At the DFT (r2SCAN) level, Sc6MgIn5 (Immm) shows a hyperbolic bandwidth of 0.00 eV and a mean ε2 over 800–2500 nm (interband only, no Drude term) of 29. According to DFT (r2SCAN), FeNi5 (Cmmm) has a hyperbolic bandwidth of 0.00 eV and a mean ε2 over 800–2500 nm (interband only, no Drude term) of 36. At the DFT (r2SCAN) level, Cu4ZnGe (Cmcm) shows a hyperbolic bandwidth of 0.00 eV and a mean ε2 over 800–2500 nm (interband only, no Drude term) of 48. According to DFT (r2SCAN), Pt2CuAu8 (C2/m) has a hyperbolic bandwidth of 0.00 eV and a mean ε2 over 800–2500 nm (interband only, no Drude term) of 23.